Computed values

formula; space group; system; theory; remark; result; experiment
NaB(OH)4; P212121, No. 19; -; r2SCAN; -; "elastic tensor component C44 25.1 GPa; elastic tensor component C55 18.6 GPa; elastic tensor component C66 13.6 GPa"; -
clinopyroxene CaCoSi2O6 (010) surface; -; terminated by a half layer of O over Ca; r2SCAN+U; -; local magnetic moment of the topmost Co atoms 2.49 Bohr magnetons; -
amorphous As–Te–Se (10 at.% As, 13 at.% Te and 77 at.% Se); -; -; r2SCAN+rVV10; a learned potential made the glass; "density 4.521 g cm⁻³; modulus of elasticity in tension 13.8 GPa; mean coordination number 2.13; mean bond length ⟨d⟩ 2.445 Å; formation energy per atom 0.0734 eV atom⁻¹"; -
Mn(SeO3)2; P21/c; -; r2SCAN+U; -; "density 4.07 g cm⁻³; energy above the convex hull of competing phases -57 meV/atom"; -
sodium titanium fluoride Na2TiF6; P321, No. 150; holes; r2SCAN + SOC; The holes are so heavy that they may hop rather than move in bands, which the calculation assumes; "Seebeck coefficient α for a doping density of 1e+18/cm³ at 900 K 942 μV K⁻¹; Seebeck coefficient α for a doping density of 1e+19/cm³ at 900 K 744 μV K⁻¹; Seebeck coefficient α for a doping density of 1e+20/cm³ at 900 K 546 μV K⁻¹; Seebeck coefficient α for a doping density of 1e+21/cm³ at 900 K 348 μV K⁻¹"; -
ilmenite NaBiO3; R-3; holes; r2SCAN + SOC; "The undoped crystal's own electrons and holes change the coefficient by 10 μV/K or more up to 10¹⁸ per cm³ at 900 K, and the second set's often at heavier doping and lower temperature too. Those values hang on the gap, and on giving electrons and holes the same relaxation time. r2SCAN usually makes a gap too narrow. HSE06 gives these bands a gap of 2.66 eV; The holes are so heavy that they may hop rather than move in bands, which the calculation assumes"; "Seebeck coefficient α for a doping density of 1e+18/cm³ at 900 K 937 μV K⁻¹; Seebeck coefficient α for a doping density of 1e+19/cm³ at 900 K 751 μV K⁻¹; Seebeck coefficient α for a doping density of 1e+20/cm³ at 900 K 552 μV K⁻¹; Seebeck coefficient α for a doping density of 1e+21/cm³ at 900 K 355 μV K⁻¹"; -
strontium magnesium platinum germanide SrMg2Pt4Ge4; I-42m, No. 121; -; r2SCAN; -; "magnitude of the Mg quadrupole coupling constant 14.6 MHz; highest zero-field quadrupole resonance frequency of the Mg nuclei 3.90 MHz; EFG Vzz (Ge) -15.1 ×10²¹ V/m²; EFG asymmetry parameter η at the Ge site 0.40; magnitude of the Ge quadrupole coupling constant 71.6 MHz; highest zero-field quadrupole resonance frequency of the Ge nuclei 11.8 MHz"; -
sodium thallium iron oxide Na3TlFe2O6; C2/m, No. 12; -; r2SCAN+U; -; bulk modulus B 112 GPa; -
orthorhombic As2O5; -; -; r2SCAN; -; formation energy from the elements -1.19 eV atom⁻¹; formation enthalpy = -221.1 kcal/mol, or -1.37 eV/atom (298 K)
Sr-Pd-Al compound SrPdAl5; P4/mmm, No. 123; -; r2SCAN; -; "Sr 4d PDOS at EF (states/eV/Sr atom) 0.32; Pd 4d PDOS at EF (states/eV/Pd atom) 0.12; Al 3p PDOS at EF (states/eV/Al atom) 0.22"; -
K2PbSnAs2; P3m1; (11-20) surface, 4.2 Å film; PBEsol; -; surface electron affinity 2.62 eV; -
C22H15I2O6P; P1, No. 1; -; r2SCAN+D3(BJ); -; formation energy from the elements -0.30 eV atom⁻¹; -
Tl2AgSbSe4; C2, No. 5; -; r2SCAN+rVV10; -; "calculated Eg (direct) 0.99 eV; calculated band gap with SOC 0.70 eV"; -
Ni-Ir-Pt compound Ni4IrPt5; P4/mmm, No. 123; -; r2SCAN; -; "free-carrier plasma energy without interband screening 5.93 eV; lowest of the three principal unscreened plasma energies 4.82 eV; −Re(ε)/Im(ε) at a wavelength of 633 nm 0.79; solar-weighted absorptance of an optically thick sample 25 %; luminous transmittance of a 10 nm thick film 17 %; hyperbolic bandwidth 0.00 eV"; -
barium palladium phosphide Ba3Pd4P4; Pmmm, No. 47; -; r2SCAN; -; "reflection dip wavelength λ_dip 620 nm; reflectance at the dip 32 %"; -
BiBO3; Pna21, No. 33; -; r2SCAN; -; "minimum boron–oxygen bond distance d_min 1.36 Å; minimum bismuth–oxygen bond distance d_min 2.21 Å"; -
P63/mmc Mg(10-10) on P63/mmc NiSb(10-10); -; -; r2SCAN+rVV10; -; "work of separation 1.85 J m⁻²; shortest distance across the interface 2.71 Å; contact potential difference Φ(film) − Φ(substrate) -1.11 eV"; -
titanium copper indium nitride Ti4CuInN2; P-6m2, No. 187; -; r2SCAN; -; "free-carrier plasma energy without interband screening 3.10 eV; lowest of the three principal unscreened plasma energies 2.22 eV; energy of the lowest-lying plasmon 14.79 eV; solar-weighted absorptance of an optically thick sample 45 %; luminous transmittance of a 10 nm thick film 23 %; hyperbolic bandwidth 0.00 eV"; -
AgPS; Pnma; +2.4% biaxial strain in the (001) plane; HSE06; -; "calculated min. direct gap 0.870 eV; energy difference ΔE with respect to the unstrained lattice 5.722 meV/atom; mean in-plane stress σ∥ (positive = tensile) 1.752 GPa"; -
hafnium rhodium germanide Hf2RhGe2; P4/mbm, No. 127; -; r2SCAN; -; "average Hf Bader charge 1.47 e; average Rh Bader charge -1.07 e; average Ge Bader charge -0.93 e"; -
strontium chromium rhenium oxide SrCrReO6; P312, No. 149; -; r2SCAN+U; -; "hull distance 43 meV/atom; density 5.77 g cm⁻³; ΔHf (incl. SOC) -2.395 eV atom⁻¹"; -
copper nickel oxide CuNi3O4; Cmmm, No. 65; -; r2SCAN+U; -; "mean Bader atomic volume of copper 8.6 Å³; mean Bader atomic volume of nickel 8.4 Å³; mean Bader atomic volume of oxygen 10.1 Å³"; -
amorphous Ge–Te–Se (22 at.% Ge, 63 at.% Te and 15 at.% Se); -; -; r2SCAN with HSE06's shift; a learned potential made the glass; optical constant n at 1550 nm 4.125; -
BeI2; I41/acd; -; r2SCAN+rVV10; -; "hull distance 0.0 meV/atom; E_coh per atom 2.91 eV atom⁻¹; density 4.41 g cm⁻³; ΔHf (incl. SOC) -0.631 eV atom⁻¹"; "BeI2 (orthorhombic, Ibam): density = 4.325 g/cm³ (298 K); BeI2 (phase not stated): cohesive energy = 2.6 eV per atom, formation enthalpy = -189 kJ/mol (298 K)"
potassium vanadium chloride K3V2Cl9; P63/mmc, No. 194; -; r2SCAN + SOC; -; "orbital moment of V for c-axis magnetisation -0.018 Bohr magnetons; m_orb(V) for M ∥ a -0.037 Bohr magnetons"; -
Nb-W-Al-Cu compound NbWAlCu; Pmm2, No. 25; -; r2SCAN+SOC; -; "electronic density of states near the Fermi level (within about 0.2 eV) 0.621 states/eV per atom; avg. Fermi velocity vF 3.193 10⁵ m/s"; -
Ba3Ta2VO9; P-3m1; -; r2SCAN+U; -; formation energy from the elements -3.30 eV atom⁻¹; -
SiSe2; I-42d; -; WC; -; calculated min. direct gap 2.293 eV; -
Fe-Co-Al-Sn compound Fe7CoAlSn; R3m, No. 160; compare: mixture; PBEsol against the same mixture relaxed again; -; formation energy with respect to competing phases (PBEsol) 20 meV/atom; -
TeSe2; R-3m, No. 166; -; PET-MAD-S 1.6 (machine-learned potential); doubtful: it includes the strain energy of another functional's geometry; formation energy from the elements -0.03 eV atom⁻¹; -
K3(O2)Br; P4/mmm, No. 123; -; r2SCAN+rVV10; -; "density 2.46 g cm⁻³; energy above the convex hull of competing phases 50 meV/atom; E_coh per atom 3.09 eV atom⁻¹"; -
tantalum vanadium bromide TaVBr6; P-31m, No. 162; -; r2SCAN+U+rVV10; -; "hull distance 39 meV/atom; density 5.15 g cm⁻³; ΔHf (incl. SOC) -1.064 eV atom⁻¹"; -